When Sr2CdGe2OS6 (space group P-421m) is calculated with r2SCAN, the conventional cell volume is 583.0 Å³ and the number of formula units Z is 2.
When Hg6ZnS2Se5 (space group R3m) is calculated with PET-OMAD-S (machine-learned potential), the unit cell volume (hexagonal axes, 42 atoms) is 1127 Å³.
When monoclinic AuHgPbAs2 (space group Cm) is calculated with PET-MAD-S 1.6 (machine-learned potential), the conventional cell volume is 495.3 Å³ and the number of formula units Z is 4.
When LaBiTi2O6 (space group P4/mmm) is calculated with PBE, the cell volume is 125.6 Å³ and the number of formula units Z is 1.
When monoclinic Lu2TaNbO8 (space group P2) is calculated with SevenNet-0 (machine-learned potential) (remark: doubtful: it relaxed to a cell whose proportions differ from the given one's by over 8%), the cell volume is 151.6 Å³ and the number of formula units Z is 1.
When orthorhombic strontium disulfide (space group Immm) is calculated with LDA, the volume of the unit cell is 147.7 Å³, the number of formula units Z is 2 and the volume per atom is 24.62 Å³.
When tetragonal TiVC2 (space group P4/mmm) is calculated with PET-OMAD-S (machine-learned potential), the unit cell volume is 37.06 Å³, the number of atoms in the cell is 4 and the volume per atom is 9.265 Å³.
When olivine LiScGeO4 is calculated with r2SCAN+U, the unit cell volume (Z = 4) is 316.7 Å³.
We ran LDA on tetragonal CoAl5 (space group P4/mmm) and found that its cell volume V is 85.52 Å³ and its number of formula units Z is 1.
When orthorhombic ZrRhSb (space group Pnma) is calculated with r2SCAN, the unit cell volume is 229.3 Å³ and the number of atoms in the cell is 12.
We ran r2SCAN on CuNiCl3 (space group R-3c) and found that its unit cell volume (hexagonal axes, Z = 6) is 552.0 Å³ and its volume per atom is 18.40 Å³.
We ran PET-OMAD-S (machine-learned potential) on orthorhombic Al3GaN2As2 (space group Amm2) and found that its volume of the unit cell is 253.8 Å³, its number of formula units Z is 2 and its volume per atom is 15.87 Å³.
We ran r2SCAN on tetragonal Ir4Ga3Al (space group P4/mmm) and found that its unit-cell volume is 109.9 Å³ and its number of formula units Z is 1.
We ran PET-OMat-S (machine-learned potential) on SrZnPF (space group P4/nmm) and found that its conventional cell volume is 149.0 Å³ and its number of atoms in the cell is 8.
When tetragonal TaPd2Cu (space group P4/mmm) is calculated with PET-OMat-S (machine-learned potential), the conventional cell volume (4 atoms) is 60.07 Å³.
We ran rigid-ion Morse (force field) on rhombohedral BaTiO3 (space group R3m) (remark: doubtful) and found that its conventional cell volume (hexagonal axes, Z = 3) is 192.4 Å³ and its volume per atom is 12.82 Å³.
When Rb2Sr(TeO3)2 (space group R-3m) is calculated with r2SCAN, the volume of the conventional unit cell (hexagonal axes) is 681.4 Å³ and the number of atoms in the cell is 33.
We ran r2SCAN on orthorhombic RhPdAuIn2 (space group Cmmm) and found that its conventional cell volume (Z = 4) is 342.4 Å³.
We ran r2SCAN on rhombohedral zirconia (space group R-3) and found that its unit-cell volume (hexagonal axes, Z = 18) is 685.3 Å³.
When Au3Ag4Ni2In3 (space group P3m1) is calculated with HSE06, the conventional cell volume is 213.5 Å³ and the number of atoms in the cell is 12.
We ran MACE-MPA-0 (machine-learned potential) on monoclinic SnGe2O6 (space group C2) and found that its unit cell volume is 282.9 Å³ and its number of atoms in the cell is 18.
When orthorhombic CuBS2 (space group Pna21) is calculated with r2SCAN, the volume of the unit cell (Z = 8) is 450.9 Å³ and the volume per atom is 14.09 Å³.
We ran PBEsol on monoclinic Hg2Zn2Se3S (space group C2) and found that its volume of the unit cell (16 atoms) is 391.1 Å³ and its volume per atom is 24.44 Å³.
When cubic In4BiSb3 (space group P-43m) is calculated with PBEsol, the volume of the conventional unit cell (Z = 1) is 283.6 Å³.
When orthorhombic Pt7Ge4 (space group Imm2) is calculated with r2SCAN, the volume of the unit cell is 358.2 Å³ and the number of formula units Z is 2.
We ran PBEsol on Y8Ge3Se5 (space group R-3m) and found that its conventional cell volume (hexagonal axes, 48 atoms) is 1142 Å³.
We ran PBEsol on C16 Zr2Fe and found that its conventional cell volume is 215.5 Å³ and its number of formula units Z is 4.
When monoclinic LaTi3O6 (space group P21/m) is calculated with r2SCAN+U, the volume of the unit cell (Z = 4) is 484.8 Å³.
We ran rVV10 on trigonal Hf3Ti2SSe9 (space group P3m1) and found that its volume of the unit cell is 362.9 Å³, its number of formula units Z is 1 and its volume per atom is 24.19 Å³.
We ran PET-MAD-S 1.6 (machine-learned potential) on tetragonal HfZr3O8 (space group I-42m) and found that its cell volume is 270.2 Å³ and its number of formula units Z is 2.
We ran vdW-DF on PtCu5 (space group C2/m) and found that its cell volume V is 161.3 Å³ and its number of atoms in the cell is 12.
We ran PBEsol on Sr2CaAlN3 (space group P4/mmm) and found that its conventional cell volume (7 atoms) is 125.7 Å³.